{"formula": "WNi5Ir6", "sg": "Immm", "xc": "r2SCAN meta-GGA", "states at the Fermi level per eV per atom of its element (W 5d)": 0.38, "states at the Fermi level per eV per atom of its element (Ni 3d)": 0.80, "states at the Fermi level per eV per atom of its element (Ir 5d)": 0.87}
{"formula": "Y2NS", "sg": "R-3m", "xc": "r2SCAN meta-GGA", "states at the Fermi level per eV per atom of its element (Y 4d)": 0.52, "states at the Fermi level per eV per atom of its element (N 2p)": 0.065, "states at the Fermi level per eV per atom of its element (S 3p)": 0.070}
{"formula": "Pd₃CuGa₂", "sg": "Ibam", "xc": "r2SCAN meta-GGA", "states at the Fermi level per eV per atom of its element (Pd 4d)": 0.17, "states at the Fermi level per eV per atom of its element (Cu 3d)": 0.095, "states at the Fermi level per eV per atom of its element (Ga 4s)": 0.097, "states at the Fermi level per eV per atom of its element (Ga 4p)": 0.31}
{"formula": "TaCuSi", "sg": "Imma", "xc": "r2SCAN meta-GGA", "states at the Fermi level per eV per atom of its element (Ta 5d)": 0.23, "states at the Fermi level per eV per atom of its element (Cu 3d)": 0.041, "states at the Fermi level per eV per atom of its element (Si 3p)": 0.046}
{"formula": "Y₂Rh₂Ga", "sg": "C2/c", "xc": "r2SCAN meta-GGA", "states at the Fermi level per eV per atom of its element (Y 4d)": 0.45, "states at the Fermi level per eV per atom of its element (Rh 4d)": 0.31, "states at the Fermi level per eV per atom of its element (Ga 4s)": 0.039, "states at the Fermi level per eV per atom of its element (Ga 4p)": 0.45}
{"formula": "SrLaNi₄", "sg": "F4̄3m", "xc": "r2SCAN meta-GGA", "states at the Fermi level per eV per atom of its element (Sr 4d)": 0.28, "states at the Fermi level per eV per atom of its element (La 5d)": 0.55, "states at the Fermi level per eV per atom of its element (La 4f)": 0.053, "states at the Fermi level per eV per atom of its element (Ni 3d)": 0.77}
{"formula": "Ca₂Zn₆Sn", "sg": "P3̄m1", "xc": "r2SCAN meta-GGA", "states at the Fermi level per eV per atom of its element (Ca 3d)": 0.44, "states at the Fermi level per eV per atom of its element (Zn 3d)": 0.006, "states at the Fermi level per eV per atom of its element (Sn 5s)": 0.029, "states at the Fermi level per eV per atom of its element (Sn 5p)": 0.27}
{"formula": "Zr₃CuO", "sg": "Cmcm", "xc": "r2SCAN meta-GGA", "states at the Fermi level per eV per atom of its element (Zr 4d)": 0.97, "states at the Fermi level per eV per atom of its element (Cu 3d)": 0.20, "states at the Fermi level per eV per atom of its element (O 2p)": 0.041}
{"formula": "TiV2C", "sg": "Cmcm", "xc": "r2SCAN meta-GGA", "states at the Fermi level per eV per atom of its element (Ti 3d)": 0.58, "states at the Fermi level per eV per atom of its element (V 3d)": 0.97, "states at the Fermi level per eV per atom of its element (C 2p)": 0.087}
{"formula": "Cs₄Hg₃Br₁₀", "sg": "I4/mmm", "xc": "r²SCAN+rVV10", "states at the Fermi level per eV per atom of its element (Hg 5d)": 0.062, "states at the Fermi level per eV per atom of its element (Br 4p)": 0.11}
{"formula": "Ca₂AlSi", "sg": "P2₁/m", "xc": "r2SCAN meta-GGA", "states at the Fermi level per eV per atom of its element (Ca 3d)": 0.34, "states at the Fermi level per eV per atom of its element (Al 3p)": 0.54, "states at the Fermi level per eV per atom of its element (Si 3p)": 0.29}
{"formula": "Pt2AgZn2", "sg": "P4/mbm", "xc": "r2SCAN meta-GGA", "states at the Fermi level per eV per atom of its element (Pt 5d)": 0.17, "states at the Fermi level per eV per atom of its element (Ag 4d)": 0.032, "states at the Fermi level per eV per atom of its element (Zn 3d)": 0.009}
{"formula": "K₂MgZn₃F₁₂", "sg": "R3̄m", "xc": "r2SCAN meta-GGA", "states at the Fermi level per eV per atom of its element (Zn 3d)": 0.48, "states at the Fermi level per eV per atom of its element (F 2p)": 0.27}
{"formula": "La₁₂ZnSi₅", "sg": "Immm", "xc": "r2SCAN meta-GGA", "states at the Fermi level per eV per atom of its element (La 5d)": 1.05, "states at the Fermi level per eV per atom of its element (La 4f)": 0.097, "states at the Fermi level per eV per atom of its element (Zn 3d)": 0.022, "states at the Fermi level per eV per atom of its element (Si 3p)": 0.22}
{"formula": "CrSn2", "sg": "Fddd", "xc": "r2SCAN meta-GGA", "states at the Fermi level per eV per atom of its element (Cr 3d)": 0.61, "states at the Fermi level per eV per atom of its element (Sn 5s)": 0.077, "states at the Fermi level per eV per atom of its element (Sn 5p)": 0.36}
{"formula": "Mg₄AgIn₅", "sg": "P4/mmm", "xc": "r2SCAN meta-GGA", "states at the Fermi level per eV per atom of its element (Ag 4d)": 0.049, "states at the Fermi level per eV per atom of its element (In 5s)": 0.096, "states at the Fermi level per eV per atom of its element (In 5p)": 0.38}
{"formula": "Ca5Ga2Al3Sn", "sg": "P-6m2", "xc": "r2SCAN meta-GGA", "states at the Fermi level per eV per atom of its element (Ca 3d)": 0.29, "states at the Fermi level per eV per atom of its element (Ga 4s)": 0.031, "states at the Fermi level per eV per atom of its element (Ga 4p)": 0.48, "states at the Fermi level per eV per atom of its element (Al 3p)": 0.26, "states at the Fermi level per eV per atom of its element (Sn 5s)": 0.014, "states at the Fermi level per eV per atom of its element (Sn 5p)": 0.46}
{"formula": "Ti₅Ta₂Pd", "sg": "Fmm2", "xc": "r2SCAN meta-GGA", "states at the Fermi level per eV per atom of its element (Ti 3d)": 1.03, "states at the Fermi level per eV per atom of its element (Ta 5d)": 1.04, "states at the Fermi level per eV per atom of its element (Pd 4d)": 0.14}
{"formula": "RhSn₄", "sg": "P3₁21", "xc": "r2SCAN meta-GGA", "states at the Fermi level per eV per atom of its element (Rh 4d)": 0.31, "states at the Fermi level per eV per atom of its element (Sn 5s)": 0.081, "states at the Fermi level per eV per atom of its element (Sn 5p)": 0.26}
{"formula": "Ca2Al3", "sg": "Fdd2", "xc": "r2SCAN meta-GGA", "states at the Fermi level per eV per atom of its element (Ca 3d)": 0.41, "states at the Fermi level per eV per atom of its element (Al 3p)": 0.40}
{"formula": "MgPt₇As₂", "sg": "I4/mmm", "xc": "r2SCAN meta-GGA", "states at the Fermi level per eV per atom of its element (Pt 5d)": 0.34, "states at the Fermi level per eV per atom of its element (As 4s)": 0.058, "states at the Fermi level per eV per atom of its element (As 4p)": 0.28}
{"formula": "Yb₃Ir₃Ga₈", "sg": "Immm", "xc": "r2SCAN meta-GGA", "states at the Fermi level per eV per atom of its element (Yb 5d)": 0.34, "states at the Fermi level per eV per atom of its element (Yb 4f)": 2.45, "states at the Fermi level per eV per atom of its element (Ir 5d)": 0.51, "states at the Fermi level per eV per atom of its element (Ga 4s)": 0.038, "states at the Fermi level per eV per atom of its element (Ga 4p)": 0.25}
{"formula": "Ti₃PtO", "sg": "I4/mcm", "xc": "r2SCAN meta-GGA", "states at the Fermi level per eV per atom of its element (Ti 3d)": 1.01, "states at the Fermi level per eV per atom of its element (Pt 5d)": 0.32, "states at the Fermi level per eV per atom of its element (O 2p)": 0.038}
{"formula": "CrCo₂Ni₅", "sg": "Pbam", "xc": "r2SCAN meta-GGA", "states at the Fermi level per eV per atom of its element (Cr 3d)": 0.99, "states at the Fermi level per eV per atom of its element (Co 3d)": 1.07, "states at the Fermi level per eV per atom of its element (Ni 3d)": 0.98}